PET-MAD-S 1.6 (machine-learned potential) gives Pb1 Rh1 Sc3 Si1 Y3 in P-6, No. 174 (-1.2% equibiaxial strain in (0001)) an elastic strain energy of 2.113 meV/atom and a ⟨σ_∥⟩ (tension positive) of -1.182 GPa.